Task: estimate the r2SCAN result for Rb2GeCl4 in C2/m.
Answer: formation energy per atom -1.6 eV/atom

Q: What does r2SCAN give for Ca₅Pt₂Sn in I4/mcm?
A: The stiffness matrix element C11 is 68.6 GPa, the stiffness matrix element C12 is 38.9 GPa, the stiffness matrix element C13 is 30.3 GPa, the stiffness matrix element C33 is 56.0 GPa, the stiffness matrix element C44 is 23.9 GPa and the stiffness matrix element C66 is 27.3 GPa.